{"formula": "Cr4Tc2NiAl2B6", "sg": "Cmmm", "xc": "GGA-PBEsol", "unit-cell volume [Å³]": 282.6, "number of formula units Z": 2}